Calculated properties

(001) Ta$_4$CoP surface [P4/mcc], 4 Ta termination above CoP and, on the other side, CoP termination above 4 Ta | r2SCAN | mean surface excess energy per unit area 2.69 J m-2 | mean tensile surface stress τ (in-plane average) 2.5 N/m
(101) CaAu$_5$Zn surface [I-4m2], Zn termination above 2 Au and, on the other side, Ca termination above Au | r2SCAN | mean surface excess energy per unit area 0.98 J m-2 | mean tensile surface stress τ (in-plane average) 0.9 N/m
(100) Y$_2$AgAu$_3$Al$_4$ surface [P-4m2], YAgAuAl$_2$ termination above YAu$_2$Al$_2$ and, on the other side, YAu$_2$Al$_2$ termination above YAgAuAl$_2$ | r2SCAN | mean surface excess energy per unit area 1.42 J m-2 | mean tensile surface stress τ (in-plane average) 1.3 N/m
(110) SrAgZn surface [Imm2], Sr termination above Ag and, on the other side, Ag termination above Zn | r2SCAN | mean surface excess energy per unit area 0.76 J m-2 | mean tensile surface stress τ (in-plane average) 0.5 N/m
(001) Ni$_2$CuAl surface [P4/mmm], CuAl termination above 2 Ni and, on the other side, 2 Ni termination above CuAl | r2SCAN | mean surface excess energy per unit area 2.49 J m-2 | mean tensile surface stress τ (in-plane average) 2.2 N/m
Zn2Si2As3P [C2], (11-1) surface, ending in ZnAs over SiAs and, on the other side, ending in ZnSiAsP over SiAs | r2SCAN | mean surface excess energy per unit area 0.82 J m-2 | depth of empty surface states below the conduction band minimum 0.72 eV | mean tensile surface stress τ (in-plane average) 0.8 N/m
Sc8C2N3 [C2/m], (20-1) surface, ending in Sc4C2N over Sc4N2 and, on the other side, ending in Sc4N2 over Sc4C2N | r2SCAN | mean surface excess energy per unit area 1.29 J m-2 | mean tensile surface stress τ (in-plane average) 2.1 N/m
(101) Mg$_3$TeSe$_2$ surface [Cc], Mg termination above MgTeSe$_2$ | r2SCAN+rVV10 | mean surface excess energy per unit area 0.56 J m-2 | mean tensile surface stress τ (in-plane average) 0.2 N/m
L12 ScPd3 [Pm-3m], (100) surface, ending in 2 Pd over ScPd and, on the other side, ending in ScPd over 2 Pd | r2SCAN | mean surface excess energy per unit area 1.79 J m-2 | mean tensile surface stress τ (in-plane average) 1.6 N/m
(001) La$_2$ZnAl surface [P4/mmm], Zn termination above La and, on the other side, La termination above Al | r2SCAN | mean surface excess energy per unit area 1.08 J m-2 | mean tensile surface stress τ (in-plane average) 0.8 N/m
(010) SrAlB$_3$O$_7$ surface [Cmme], SrO termination above B and, on the other side, B termination above O | r2SCAN | mean surface excess energy per unit area 1.29 J m-2 | height of occupied surface states above the valence-band maximum (VBM) 0.50 eV | mean tensile surface stress τ (in-plane average) 0.7 N/m
(101) La$_4$ZnGa$_3$ surface [I4/mmm], Zn termination above La and, on the other side, La termination above Ga, La, Ga, La and Ga | r2SCAN | mean surface excess energy per unit area 0.97 J m-2 | mean tensile surface stress τ (in-plane average) 1.1 N/m
(001) Cu$_2$MgSiSe$_2$S$_2$ surface [Fmm2], half a layer of Cu termination above 2 S and, on the other side, half a layer of Cu termination above 2 Se | r2SCAN | mean surface excess energy per unit area 0.39 J m-2 | mean tensile surface stress τ (in-plane average) -0.1 N/m
(111) Heusler MgNi$_2$In surface, Mg termination above Ni and, on the other side, Ni termination above In | r2SCAN | mean surface excess energy per unit area 1.51 J m-2 | mean tensile surface stress τ (in-plane average) 1.4 N/m
(100) NbRhSi surface [Pnma], Rh termination above Si and, on the other side, Nb termination above Nb | r2SCAN | mean surface excess energy per unit area 2.95 J m-2 | mean tensile surface stress τ (in-plane average) 3.1 N/m
PKU-5 (Al4B6O15), (10-10) surface, ending in 2 O over B3O3 (out of B4O4), Al, B, O, 2 O (out of BO2) and O and, on the other side, ending in O over B (out of BO2), O, BO (out of B4O4) and O | r2SCAN | mean surface excess energy per unit area 1.28 J m-2 | height of occupied surface states above the valence-band maximum (VBM) 1.49 eV | depth of empty surface states below the conduction band minimum 0.69 eV | mean tensile surface stress τ (in-plane average) -0.8 N/m
Y2FeGaC [P4/mmm], (001) surface, ending in Y2C over FeGa and, on the other side, ending in FeGa over Y2C | r2SCAN | mean surface excess energy per unit area 1.69 J m-2 | mean tensile surface stress τ (in-plane average) 0.8 N/m
(031) ordered Ge$_{0.3125}$Si$_{0.6875}$ surface [P1], Ge$_5$Si$_{11}$ termination above Ge$_5$Si$_{11}$ | r2SCAN | mean surface excess energy per unit area 1.50 J m-2 | mean tensile surface stress τ (in-plane average) 0.4 N/m
(001) Ho$_3$FeB$_7$ surface [Cmcm], Ho termination above B and, on the other side, B termination above B and HoFeB | r2SCAN | mean surface excess energy per unit area 2.47 J m-2 | mean tensile surface stress τ (in-plane average) 1.9 N/m
(001) Sr$_2$Rh$_4$Sn$_3$Sb surface [P-4m2], Rh termination above SnSb and, on the other side, Sr termination above Sn | r2SCAN | mean surface excess energy per unit area 1.11 J m-2 | mean tensile surface stress τ (in-plane average) 0.4 N/m
(10-12) LaAuGe surface [P6$_3$mc], Au termination above Ge and 2 La and, on the other side, Ge termination above Au and 2 La | r2SCAN | mean surface excess energy per unit area 0.99 J m-2 | mean tensile surface stress τ (in-plane average) 0.7 N/m
(0001) Zr$_3$Fe$_3$GaGe$_2$ surface [P-62m], Fe$_3$Ge$_2$ termination above Zr$_3$Ga and, on the other side, Zr$_3$Ga termination above Fe$_3$Ge$_2$ | r2SCAN | mean surface excess energy per unit area 2.05 J m-2 | mean tensile surface stress τ (in-plane average) 1.2 N/m
(0001) Pr$_2$Zn$_6$Ge$_3$ surface [P-62m], Zn$_3$Ge$_3$ termination above Pr$_2$Zn$_3$ and, on the other side, Pr$_2$Zn$_3$ termination above Zn$_3$Ge$_3$ | r2SCAN | mean surface excess energy per unit area 1.27 J m-2 | mean tensile surface stress τ (in-plane average) 1.6 N/m
MnIr2 [Cm], (20-1) surface, ending in 3 Ir over Mn2Ir and, on the other side, ending in Mn2Ir over 3 Ir | r2SCAN | mean surface excess energy per unit area 2.19 J m-2 | mean tensile surface stress τ (in-plane average) 3.6 N/m
(110) Co$_7$NiSi$_{16}$ surface [Fm-3m], Co$_3$NiSi$_8$ termination above Co$_4$Si$_8$ and, on the other side, Co$_4$Si$_8$ termination above Co$_3$NiSi$_8$ | r2SCAN | mean surface excess energy per unit area 1.92 J m-2 | mean tensile surface stress τ (in-plane average) 2.4 N/m
(0001) V$_2$MoSe$_2$S$_4$ surface [P3m1], S termination above V, S, S, V, S and Se and, on the other side, Se termination above Mo, Se and S | r2SCAN+rVV10 | mean surface excess energy per unit area 0.13 J m-2 | cleavage energy per unit area 16.3 meV Å⁻² | mean tensile surface stress τ (in-plane average) 0.0 N/m
(110) Cd$_2$Sn$_2$Sb$_3$P surface [C2], Cd termination above P and, on the other side, Sb termination above Cd | r2SCAN+rVV10 | mean surface excess energy per unit area 0.62 J m-2 | mean tensile surface stress τ (in-plane average) 0.9 N/m
(100) Ti$_3$Sb surface [Pm-3n], Ti termination above Ti$_2$Sb and, on the other side, Ti$_2$Sb termination above Ti | r2SCAN | mean surface excess energy per unit area 1.67 J m-2 | mean tensile surface stress τ (in-plane average) 1.3 N/m
(110) Hf$_2$ZrN surface [Cmmm], Hf termination above N and, on the other side, Zr termination above Hf | r2SCAN | mean surface excess energy per unit area 2.30 J m-2 | mean tensile surface stress τ (in-plane average) 1.4 N/m
(001) Ca$_6$Ga$_2$O surface [P2$_1$/c], Ca termination above 2 Ga and, on the other side, 2 Ca termination above O | r2SCAN | mean surface excess energy per unit area 0.71 J m-2 | mean tensile surface stress τ (in-plane average) 0.1 N/m
BaRhN [P42/mmc], (101) surface, ending in Ba over RhN2 and, on the other side, ending in Rh over Ba | r2SCAN | mean surface excess energy per unit area 0.99 J m-2 | mean tensile surface stress τ (in-plane average) 0.9 N/m
(010) Cu$_2$ZnSnSe$_2$S$_2$ surface [Fmm2], ZnSnS$_2$ termination above Se and, on the other side, Se termination above 2 Cu | r2SCAN | mean surface excess energy per unit area 0.47 J m-2 | mean tensile surface stress τ (in-plane average) 0.8 N/m